First-principles data

According to PBE+U, Sr2NdMn2O7 (space group I4/mmm) has a unit-cell volume (24 atoms) of 306.2 Å³. At the DFT (r2SCAN) level, TiRu₂ (space group P1̄) shows a unit-cell volume (72 atoms) of 1019 Å³. At the DFT (PBE) level, D022 TaAl₃ shows a unit-cell volume (Z = 2) of 127.9 Å³. At the DFT (r2SCAN) level, β-CrAsO₄ shows a unit-cell volume of 268.8 Å³ and a number of formula units Z of 4. At the DFT (PBE) level, La₃TiAl₂O₉ (space group P4/mmm) shows a unit-cell volume of 173.9 Å³, a number of atoms in the cell of 15 and a volume per atom of 11.59 Å³. According to DFT (r2SCAN), PbAl₂O₄ (space group Ama2) has a unit-cell volume of 394.8 Å³ and a number of formula units Z of 4. According to DFT (r2SCAN), PbNdMgTaO₆ (space group R3) has a unit-cell volume (hexagonal axes, 30 atoms) of 384.3 Å³. According to DFT (PBEsol), Ba₂IrCuZn₄ (space group Amm2) has a unit-cell volume (Z = 2) of 353.1 Å³. At the r2SCAN+rVV10 level, Na₂InBi₂ (space group C2/m) shows a unit-cell volume of 612.4 Å³, a number of formula units Z of 4 and a volume per atom of 30.62 Å³. At the MACE-MPA-0 (machine-learned potential) level, LuTaO₄ (space group C2) shows a unit-cell volume of 612.4 Å³ and a number of atoms in the cell of 48. At the DFT (r2SCAN) level, GdInWO6 (space group Pna21) shows a unit-cell volume (Z = 4) of 455.8 Å³. According to PET-OMat-S (machine-learned potential), CrWN₂ (space group R3̄m) (remark: not the ground state) has a unit-cell volume (hexagonal axes) of 113.9 Å³, a number of atoms in the cell of 12 and a volume per atom of 9.496 Å³. According to r2SCAN+rVV10, Ge₅Se₆ (space group C2/m) has a unit-cell volume (22 atoms) of 490.2 Å³. At the vdW-DF3-opt2 level, CoGeOS (space group P4/nmm) shows a unit-cell volume (8 atoms) of 134.3 Å³. At the DFT (PBEsol) level, Sc₂SiSe (space group R3̄m) shows a unit-cell volume (hexagonal axes) of 237.2 Å³ and a number of atoms in the cell of 12. According to optB88-vdW, Ba₃SrO₄ (space group Cmmm) has a unit-cell volume of 326.0 Å³ and a number of atoms in the cell of 16. According to DFT (r2SCAN), Y₂Si₃ (space group Imm2) has a unit-cell volume of 214.8 Å³ and a number of atoms in the cell of 10. At the DFT (r2SCAN) level, Sr₄Ta₃VO₁₂ (space group P4/mnc) shows a unit-cell volume of 513.6 Å³ and a number of formula units Z of 2. According to DFT (r2SCAN), Cd₂SeS (space group I4̄2d) has a unit-cell volume of 432.6 Å³ and a number of formula units Z of 4. At the MACE-MPA-0 (machine-learned potential) level, MgZr₃Ru₄ (space group C2/m) shows a unit-cell volume (16 atoms) of 272.0 Å³. According to r2SCAN+rVV10, Sr₇Bi₃O₂ (space group I4/mmm) has a unit-cell volume (24 atoms) of 711.8 Å³ and a volume per atom of 29.66 Å³. According to rev-vdW-DF2, AlBNSb (space group P3m1) has a unit-cell volume of 63.62 Å³ and a number of formula units Z of 1. According to PET-OMat-S (machine-learned potential), CsCdBr₃ (space group P6₃/mmc) has a unit-cell volume (Z = 2) of 375.6 Å³. At the DFT (r2SCAN) level, CaInI₃ (space group Cmcm) shows a unit-cell volume (20 atoms) of 804.4 Å³. At the HISS level, TaFeCoSi (space group F-43m) shows a unit-cell volume of 196.8 Å³, a number of atoms in the cell of 16 and a volume per atom of 12.30 Å³. According to r2SCAN+rVV10, CsKGa2Cl8 (space group R-3) has a unit-cell volume (hexagonal axes, 36 atoms) of 1079 Å³. At the DFT (PBEsol) level, Nb₃In (space group Pm3̄n) shows a unit-cell volume (8 atoms) of 145.4 Å³. At the PET-OMAD-S (machine-learned potential) level, Nb₆MoPd (space group Pmmm) shows a unit-cell volume of 135.0 Å³ and a number of formula units Z of 1. At the DFT (r2SCAN) level, NbWRu2Co4 (space group P4mm) shows a unit-cell volume (Z = 1) of 99.99 Å³ and a volume per atom of 12.50 Å³. According to PBEsol+D3(BJ), SbSe2 (space group C2/m) has a unit-cell volume (Z = 8) of 579.8 Å³. According to r2SCAN+rVV10, double perovskite Cs₂AgInBr₆ (space group Fm3̄m) has a unit-cell volume of 1316 Å³ and a number of formula units Z of 4. According to DFT (r2SCAN), ScRh3Ga2 (space group Cmmm) has a unit-cell volume (Z = 2) of 172.6 Å³.